{"formula": "Ga3Al3P5As", "sg": "P3m1", "xc": "r2SCAN meta-GGA", "effective mass of electrons [m0]": 0.32}
{"formula": "zinc-blende CdS", "case": "under +1.5% shear between [110] and [001]", "xc": "DFT (PBEsol)", "lattice thermal conductivity (κxx + κyy + κzz)/3 at 300 K [W/m·K]": 14.81, "Tr(κL)/3 at 300 K with zero isotopic mass variance [W/m·K]": 15.60, "experiment": "unstrained CdS (P63mc): thermal conductivity 0.16 W/(cm K) (283 K)"}
{"formula": "La2Zn15In2", "sg": "R-3m", "xc": "r2SCAN meta-GGA", "Im ε_inter at ħω = 3 eV": 16, "Im ε_inter at ħω = 5 eV": 5.1}
{"formula": "YMg2Pt", "sg": "Cmcm", "xc": "r2SCAN meta-GGA", "bulk modulus B [GPa]": 73}